Calculated properties

Zr3Ti3GaSb2 (space group P-62m)
functional: PBEsol+DMFT
electronic heat capacity coefficient γ: 8.604 mJ/(mol K²)

Co5BSi2 (space group I4/mcm)
functional: PBEsol+DMFT
electronic heat capacity coefficient γ: 47.712 mJ/(mol K²)

LaCoPdP2, film with its surfaces parallel to the (110) planes, thickness ≈ 8 Å, indexed as {100} in the underlying tetragonal cell
functional: PBEsol+DMFT
electronic heat capacity coefficient γ: 9.540 mJ/(mol K²)

Zr3PtPd2Al3 (10-10) (space group P-62m), 6.0 Å thin film
functional: PBEsol+DMFT
electronic heat capacity coefficient γ: 15.228 mJ/(mol K²)

CrIr (space group P4/mmm)
functional: PBEsol+DMFT
electronic heat capacity coefficient γ: 6.074 mJ/(mol K²)

MoMnCo6 (space group P-6m2)
functional: PBEsol+DMFT
electronic heat capacity coefficient γ: 76.776 mJ/(mol K²)

Hf3Pd2Sn3 (space group P-62m)
functional: PBEsol+DMFT
electronic heat capacity coefficient γ: 9.096 mJ/(mol K²)

Ta3Ru (space group P4/mmm)
functional: PBEsol+DMFT
electronic heat capacity coefficient γ: 3.732 mJ/(mol K²)

Nb3Ir (space group Pm-3n), -1% uniaxial strain along [111]
functional: PBEsol+DMFT
electronic heat capacity coefficient γ: 8.144 mJ/(mol K²)

VSi4 (space group Im-3m)
functional: PBEsol+DMFT
electronic heat capacity coefficient γ: 6.420 mJ/(mol K²)

VSnS2Se2 (space group P-3m1), cell parameters taken from NbSnS2Se2
functional: PBEsol+DMFT
electronic heat capacity coefficient γ: 29.100 mJ/(mol K²)

ZnMoS4 (space group P2/c)
functional: PBEsol+DMFT
electronic heat capacity coefficient γ: 0.996 mJ/(mol K²)

ZrMoSe3Te (space group P3m1), at a pressure of 1 GPa
functional: PBEsol+DMFT
electronic heat capacity coefficient γ: 4.944 mJ/(mol K²)

CoNiCu3 (space group I4mm)
functional: PBEsol+DMFT
electronic heat capacity coefficient γ: 50.05 mJ/(mol K²)

Ca3Co4Ga2 (110) (space group C2/m), 7.6 Å thin film
functional: PBEsol+DMFT
electronic heat capacity coefficient γ: 139.68 mJ/(mol K²)

Co5Ni6Al (space group Immm)
functional: PBEsol+DMFT
electronic heat capacity coefficient γ: 205.2 mJ/(mol K²)

NbB3 (space group R-3m)
functional: PBEsol+DMFT
electronic heat capacity coefficient γ: 4.104 mJ/(mol K²)

VMoB2 (space group P-1)
functional: PBEsol+DMFT
electronic heat capacity coefficient γ: 5.328 mJ/(mol K²)

ZrNiAl-type GdPdAl
functional: PBEsol+DMFT
electronic heat capacity coefficient γ: 5.133 mJ/(mol K²)

V3Co6Zn2Ga (space group Immm)
functional: PBEsol+DMFT
electronic heat capacity coefficient γ: 68.02 mJ/(mol K²)

Zr3VGa2C2 (space group P-3m1)
functional: PBEsol+DMFT
electronic heat capacity coefficient γ: 10.552 mJ/(mol K²)

Mo2SnB (space group R3m)
functional: PBEsol+DMFT
electronic heat capacity coefficient γ: 6.456 mJ/(mol K²)

Ni5PtRh2 (space group I4/mmm)
functional: PBEsol+DMFT
electronic heat capacity coefficient γ: 70.816 mJ/(mol K²)

Mg2Co2Ga3 (space group C2/m)
functional: PBEsol+DMFT
electronic heat capacity coefficient γ: 13.118 mJ/(mol K²)